Q: What does GFN1-xTB (tight binding) give for ordered Sn0.5Si4.5C (Cm)?
A: The volume of the unit cell (24 atoms) is 423.1 Å³.

Task: estimate the r2SCAN+rVV10 result for K2Ge(OH)6 (R-3).
Answer: conventional cell volume (hexagonal axes, Z = 3) 424.8 Å³

Q: What does HSE06+D3 give for ZnIn2GeN4 (Pc)?
A: The volume of the unit cell (16 atoms) is 207.2 Å³.

Q: What does PET-MAD-S 1.6 (machine-learned potential) give for Cu2ZnGeTe2Se2 (Fmm2)?
A: The unit cell volume is 783.3 Å³ and the number of atoms in the cell is 32.

Q: What does MACE-MPA-0 (machine-learned potential) give for CsLuTi2O6 (Amm2)?
A: The volume of the conventional unit cell is 262.1 Å³, the number of atoms in the cell is 20 and the volume per atom is 13.10 Å³.

Task: estimate the LAK result for Ca2RhO4 (I4/mmm).
Answer: unit cell volume 180.0 Å³ and number of atoms in the cell 14

Q: What does MACE-MPA-0 (machine-learned potential) give for IrCuAl3 (I4mm)?
A: The cell volume (Z = 2) is 143.3 Å³.

Q: What does SG4 give for Ta3Zr2CN4 (P3m1)?
A: The conventional cell volume (10 atoms) is 112.9 Å³.